DFT results

LAK gives Zr₄HgC₂Bi (P-6m2, #187) a heat of formation of -0.6 eV atom⁻¹. DFT (r2SCAN) gives Sc2AgGa3 (P3m1) a heat of formation of -0.6 eV atom⁻¹. DFT (r2SCAN) gives Ta₃AlC (Cmcm, #63) a heat of formation of -0.5 eV atom⁻¹. DFT (r2SCAN) gives Sc3FeGa3Ge2 (P-62m) a heat of formation of -0.6 eV atom⁻¹. DFT-PBEsol gives LaRh₃Al₂ (P6/mmm, #191) a heat of formation of -0.9 eV atom⁻¹. DFT (r2SCAN) predicts that Au₂Mn (I4/mmm, #139) has a heat of formation of -0.3 eV atom⁻¹. PBE+D3 predicts that AgBiP2S6 (P-1) has a heat of formation of -0.3 eV atom⁻¹. SevenNet-l3i5 (machine-learned potential) predicts that TaMo₃Ni₂ (Fmm2, #42) has a heat of formation of -0.1 eV atom⁻¹.